DFT results

At the HSE level, Cl8MnTl2U in P2/m shows a magnitude of the largest Mn magnetic moment within atomic spheres of 4.39 μ_B and a magnitude of the largest U magnetic moment within atomic spheres of 1.87 μ_B.

According to HSE, GeNiSc2Si in C2/m has a magnitude of the largest Sc magnetic moment within atomic spheres of 0.19 μ_B.

At the HSE level, AgNiIrF6 in P-31c shows a magnitude of the largest Ni magnetic moment within atomic spheres of 1.76 μ_B.

According to HSE, AlCuFeO4 in P4_122 has a magnitude of the largest Fe magnetic moment within atomic spheres of 4.03 μ_B, a magnitude of the largest Cu magnetic moment within atomic spheres of 0.76 μ_B and a magnitude of the largest O magnetic moment within atomic spheres of 0.17 μ_B.

According to HSE, AgCl2F4Ir in C2/m has a magnitude of the largest Ir magnetic moment within atomic spheres of 0.89 μ_B, a magnitude of the largest F magnetic moment within atomic spheres of 0.10 μ_B and a magnitude of the largest Cl magnetic moment within atomic spheres of 0.10 μ_B.

According to HSE, MnO8Sr4Ta in Cmmm has a magnitude of the largest Mn magnetic moment within atomic spheres of 3.36 μ_B.

At the HSE level, Cs2TaBr2Cl4 in I4/mmm shows a magnitude of the largest Ta magnetic moment within atomic spheres of 0.56 μ_B.

At the HSE level, Ge2Ni9Si in P4/mmm shows a magnitude of the largest Ni magnetic moment within atomic spheres of 0.63 μ_B.

At the HSE level, K2AgMnBr5 in Cmc21 shows a magnitude of the largest Mn magnetic moment within atomic spheres of 4.49 μ_B.

At the HSE level, F4NiSr in Cmc2_1 shows a magnitude of the largest Ni magnetic moment within atomic spheres of 1.74 μ_B.

According to HSE, AgAuF3 in Pmmn has a magnitude of the largest Au magnetic moment within atomic spheres of 0.43 μ_B.

According to HSE, FeO8P2Ti in P1 has a magnitude of the largest Fe magnetic moment within atomic spheres of 3.56 μ_B.